DFT results

Calculations on EuGa2Sb2O7 (R32) with DFT-r2SCAN yield an energy above the hull (EAH) of 77 meV atom⁻¹, an atomization energy per atom of 4.73 eV/atom, a mass density of 5.38 g/cm³ and an E<sub>form</sub> (SOC) of -1.985 eV/atom.
With DFT-r2SCAN, we obtain for MnCN2 (R-3m) a shear modulus μ of 32.3 GPa, a Young's modulus of 87.7 GPa, a Poisson coefficient of 0.36, a mass density of 3.46 g/cm³, a bulk modulus of 93.2 GPa and a universal anisotropy index (5G_V/G<sub>R</sub> + K<sub>V</sub>/K<sub>R</sub> − 6) of 4.2.
Calculations on free carriers (electrons) in Ta<sub>2</sub>Rh<sub>2</sub>GaSb (I-42d) with r2SCAN with spin–orbit coupling (remark: The undoped crystal's own electrons and holes change the coefficient by 10 μV/K or more up to 10¹⁸ per cm³ at 900 K, and the second set's often at heavier doping and lower temperature too. Those values hang on the gap, and on giving electrons and holes the same relaxation time. HSE06 gives these bands a gap of 1.27 eV) yield a (PF/τ)_max (300 K) of 7.1 ×10¹⁰ W/(m K² s), a (PF/τ)_max (600 K) of 19 ×10¹⁰ W/(m K² s) and a (PF/τ)_max (900 K) of 28 ×10¹⁰ W/(m K² s).
Calculations on NbSi<sub>2</sub> (10-10) grown on Cu (111) with r2SCAN+rVV10 yield an interface separation energy of 3.07 J m⁻², a shortest distance across the interface of 2.23 Å and a contact potential of -0.447 eV.
With DFT-r2SCAN, we obtain for Ni<sub>3</sub>ScF<sub>15</sub> (P6<sub>3</sub>) a magnetization M of 0.0 Bohr magnetons per atom.
Calculations on Na2In2ZrS6 (C2/m) with DFT-r2SCAN yield a ΔH<sub>f</sub> of -1.3 eV/atom.
Calculations on Hf5Cr (Cmmm) (on the lattice of Ti5Cr) with DFT-PBEsol yield a min. optical phonon freq. at Γ (imag. as negative) of -97.51 cm^-1.
Calculations on AgSb<sub>2</sub>Se<sub>4</sub> (C2/m) with r2SCAN+rVV10 yield an unscreened intraband plasma energy of 2.88 eV, a minimum Drude plasma frequency over polarization directions of 2.21 eV, a lowest volume plasmon energy E<sub>p</sub> of 15.94 eV, a solar absorptance of an opaque sample of 59 %, a visible transmittance T<sub>vis</sub> at a film thickness of 10 nm of 25 % and a hyperbolic bandwidth of 0.00 eV.
With DFT-HSE06, we obtain for the 3d5/2 core orbital of iodine in C<sub>14</sub>H<sub>18</sub>Ag<sub>2</sub>I<sub>4</sub>N<sub>2</sub> (P-1) a VBM-referenced binding energy (BE) of 614.76 eV.
Calculations on Sr<sub>2</sub>AlO<sub>4</sub> (I4/mmm) with RPA@r2SCAN yield a ΔH<sub>f</sub> of -2.9 eV/atom.
Calculations on TiFeRhGa (F-43m) with DFT-r2SCAN yield a shear modulus μ of 114 GPa, a Young's modulus of 283 GPa, a Poisson coefficient of 0.24, a mass density of 8.74 g/cm³, a bulk modulus of 184 GPa and a universal anisotropy index (5G_V/G<sub>R</sub> + K<sub>V</sub>/K<sub>R</sub> − 6) of 0.05.
With r2SCAN shifted to the HSE06 gap, we obtain for LiPdAlF<sub>6</sub> (P-31c) an ordinary refractive index at 589 nm of 1.54 and a n (E ∥ c, λ = 589 nm) of 1.55.
With DFT (LDA), we obtain for Ti<sub>3</sub>NbC<sub>2</sub> (R-3m) an electronic DOS in a window of about ±0.4 eV centered on the Fermi energy of 0.661 states/eV per atom.
Calculations on a neutral vacancy on the scandium sublattice in MgZn2-type ScRu<sub>2</sub> (in the scandium-rich limit) with DFT-r2SCAN (remark: ends as Ru on Sc's site beside a vacancy of Ru) yield a change in net magnetic moment of 0.0 Bohr magnetons.
With HISS, we obtain for a neutral In vacancy (site 1 of 7) in In7GaTe3Se5 (P3m1) (48-atom cell) a theoretical largest energy gap near the Fermi level of 0.214 eV, a theoretical energy gap between occupied and unoccupied states of 0.000 eV and a maximum local spin moment of 0.124 Bohr magnetons.
Calculations on the (102) surface of TeF4 (P212121) (ending in F over 2 F, F and Te2F3, from the bulk band edges) with r2SCAN+rVV10 yield a surface electron affinity (EA) of 3.5 eV.
With DFT-r2SCAN, we obtain for YbSiO3 (Pm-3m) an electronic DOS at the Fermi energy of 0.21 per eV per atom.
With r2SCAN with HSE06 band edges, we obtain for a missing Ba atom in SnBaSi3O9 (P-6c2) (defect formation energy minimized over growth conditions) (remark: further charges may be stable) a defect formation energy ΔH<sub>D</sub>,q (q = -1, E<sub>F</sub> = E<sub>V</sub>) of 5.91 eV and a defect formation energy ΔH<sub>D</sub>,q (q = -2, E<sub>F</sub> = E<sub>V</sub>) of 7.92 eV.
With DFT-r2SCAN, we obtain for ScNb<sub>2</sub>Ga<sub>4</sub> (I4/mmm) an electronic DOS at the Fermi energy of 0.34 per eV per atom.
With r2SCAN+SOC, we obtain for a neutral tantalum-on-platinum antisite (site 4 of 4) in Y<sub>2</sub>TaPt<sub>9</sub> (P4/mmm) (calculated in a cell of 24 atoms) an electronic DOS in a window of about ±0.4 eV centered on the Fermi energy of 0.437 states/eV per atom.
With DFT-r2SCAN, we obtain for CoRhAl<sub>2</sub> (Fm-3m) (remark: metallic, and in good metals electrons carry most of the heat) a bulk-to-shear modulus ratio of 1.83, a longitudinal elastic wave velocity (v<sub>l</sub>) of 6.70 km/s, a transverse elastic wave velocity v<sub>t</sub> of 3.77 km/s, a Debye sound velocity v<sub>D</sub> of 4.19 km/s, a Debye temperature of 538 K and a theoretical minimum κ<sub>L</sub> of 1.5 W m⁻¹ K⁻¹.
With r2SCAN+rVV10, we obtain for MoSi<sub>2</sub> (001) grown on tetragonal HfO<sub>2</sub> (001) (remark: this method failed a lab check: work of separation) an interface separation energy of 1.71 J m⁻².
Calculations on C<sub>18</sub>H<sub>16</sub>FNO (P2<sub>1</sub>) with r2SCAN+rVV10 yield a ΔH<sub>f</sub> of -0.1 eV/atom.
Calculations on K<sub>4</sub>GaBr<sub>5</sub> (I4) ((001) plane strained biaxially by +2%) with DFT-PBEsol yield a min. optical phonon freq. at Γ (imag. as negative) of 37.18 cm^-1, a ⟨ε<sub>∞</sub>⟩ of 3.066, a static refractive index n(0) averaged over directions of 1.751 and a Δn (n<sub>e</sub> − n<sub>o</sub>) of 0.036.